## LuInI$_{6}$ [C2, No. 5]
rev-vdW-DF2 results
unit cell volume (16 atoms): 643.5 Å³

## CaZn$_{7}$O$_{12}$ [Im-3, No. 204]
DFT (r2SCAN) results
unit cell volume (40 atoms): 410.5 Å³
volume per atom: 10.26 Å³

## Y$_{12}$TlSn$_{3}$ [P4/mmm, No. 123]
DFT (r2SCAN) results
unit cell volume: 453.4 Å³
number of atoms in the cell: 16

## Rb3TaO8 [I-42m]
MACE-MPA-0 (machine-learned potential) results
unit cell volume (24 atoms): 428.2 Å³

## Cu$_{16}$Zn$_{7}$SnSi$_{8}$Te$_{16}$S$_{16}$ [P2, No. 3]
r2SCANh results
unit cell volume (64 atoms): 1421 Å³

## pyrite-type SnO$_{2}$ [Pa-3, No. 205]
DFT (r2SCAN) results
unit cell volume (12 atoms): 132.7 Å³
volume per atom: 11.06 Å³

## RbPdO$_{6}$Br [P312, No. 149]
r2SCAN+D3(BJ)-ATM results
unit cell volume (Z = 1): 137.4 Å³

## TiSnPt$_{2}$S$_{8}$ [C2/m, No. 12]
DFT (PBEsol) results
unit cell volume: 489.3 Å³
number of formula units Z: 2
volume per atom: 20.39 Å³

## Ir$_{5}$Pt$_{3}$ [P4/mmm, No. 123]
SevenNet-l3i5 (machine-learned potential) results
unit cell volume: 120.3 Å³
number of atoms in the cell: 8
volume per atom: 15.03 Å³

## Sc$_{12}$ZrIn$_{3}$ [P4/mmm, No. 123]
DFT (r2SCAN) results
unit cell volume: 375.5 Å³
number of formula units Z: 1
volume per atom: 23.47 Å³

## ordered Ga$_{0.5}$Al$_{0.5}$N [P3m1, No. 156]
DFT (PBE) results
unit cell volume (4 atoms): 44.88 Å³
volume per atom: 11.22 Å³

## Ti$_{2}$Pt$_{2}$GeC [R3m, No. 160]
rSCAN results
unit cell volume (hexagonal axes): 287.4 Å³
number of formula units Z: 3

## ScZrPd$_{6}$ [P4/mmm, No. 123]
PET-OMat-S (machine-learned potential) results
unit cell volume: 129.4 Å³
number of formula units Z: 1
volume per atom: 16.17 Å³

## HfPd$_{6}$Ga [P4/mmm, No. 123]
DFT (r2SCAN) results
unit cell volume: 122.2 Å³
number of formula units Z: 1
volume per atom: 15.27 Å³

## V$_{2}$O$_{5}$ [Pnma, No. 62]
r2SCAN+rVV10 results
unit cell volume (Z = 4): 346.4 Å³
volume per atom: 12.37 Å³

## Ac2NOCl [P3m1]
DFT (PBEsol) results
unit cell volume: 113.0 Å³
number of atoms in the cell: 5
volume per atom: 22.59 Å³

## Ca$_{3}$BPO$_{3}$ [P6$_{3}$/mmc, No. 194]
DFT (PBEsol) results
unit cell volume (Z = 2): 257.4 Å³

## ZrRuCuZn [Pmmm, No. 47]
HISS results
unit cell volume: 60.16 Å³
number of atoms in the cell: 4
volume per atom: 15.04 Å³

## zincite (ZnO)
DFT (PBEsol) results
unit cell volume (4 atoms): 47.19 Å³

## PtMgIn [F-43m]
r2SCAN+SOC results
unit cell volume (12 atoms): 251.5 Å³

## CaCoNiSn$_{2}$ [I-4m2, No. 119]
DFT (PBEsol) results
unit cell volume (Z = 2): 197.1 Å³

## Al$_{2}$In$_{4}$N$_{4}$SbP [Cm, No. 8]
DFT (r2SCAN) results
unit cell volume (24 atoms): 423.6 Å³

## Ti$_{3}$Co$_{2}$PtSi$_{3}$ [Cm, No. 8]
DFT (PBEsol) results
unit cell volume: 260.2 Å³
number of formula units Z: 2
volume per atom: 14.45 Å³

## η-Mo3Fe3N [Fd-3m]
DFT (r2SCAN) results
unit cell volume: 1384 Å³
number of formula units Z: 16

## Ca3MgCdO5 [Imm2]
DFT (PBEsol) results
unit cell volume (20 atoms): 253.6 Å³

## Hf$_{8}$P$_{9}$Se$_{7}$ [P4mm, No. 99]
r2SCAN+rVV10 results
unit cell volume: 425.8 Å³
number of atoms in the cell: 24
volume per atom: 17.74 Å³

## CsMn$_{4}$SbP$_{2}$ [P4mm, No. 99]
r2SCAN+rVV10 results
unit cell volume (Z = 1): 182.4 Å³

## Zn2Hg4Se5Te [P3m1]
SOGGA results
unit cell volume: 327.5 Å³
number of formula units Z: 1

## ordered PbZr$_{0.5}$Ti$_{0.5}$O$_{3}$ [Amm2, No. 38]
MACE-MPA-0 (machine-learned potential) results
remark: doubtful: it relaxed to a cell whose proportions differ from the given one's by over 8%
unit cell volume (20 atoms): 297.6 Å³

## GaSbO$_{4}$ [P2/c, No. 13]
hybrid DFT (HSE06) results
unit cell volume (12 atoms): 126.4 Å³

## TiV$_{2}$O$_{4}$ [Ama2, No. 40]
r2SCAN+U results
unit cell volume (56 atoms): 612.1 Å³
volume per atom: 10.93 Å³

## KIrSe$_{2}$ [R3m, No. 160]
HISS+SOC results
unit cell volume (hexagonal axes, Z = 3): 274.8 Å³